Simulation summary

- omeiite (OsAs2) (Pnnm, no. 58): BLYP cell volume (6 atoms) 110.7 Å³
- EuSnO2Cl2 (P4mm, no. 99): DFT-PBEsol unit-cell volume 102.6 Å³, number of formula units Z 1, volume per atom 17.11 Å³
- K3Li2CuS3 (Pmmn, no. 59): DFT (r2SCAN) unit cell volume (18 atoms) 377.6 Å³
- BaCu2S2 (P-3m1, no. 164): DFT-PBEsol volume of the unit cell (Z = 1) 95.99 Å³
- MgAs2O6 (C2/m, no. 12): HSE12s+SOC conventional cell volume 221.7 Å³, number of formula units Z 2
- uranium dodecaboride (Fm-3m, no. 225): r2SCAN+D3(BJ) volume of the conventional unit cell (52 atoms) 407.6 Å³
- Lu2Pd2Pb (Cmmm, no. 65): r2SCAN+rVV10 cell volume V (Z = 2) 214.4 Å³
- xenon (Fm-3m, no. 225): r2SCAN+D3(BJ) unit cell volume (4 atoms) 244.6 Å³, volume per atom 61.15 Å³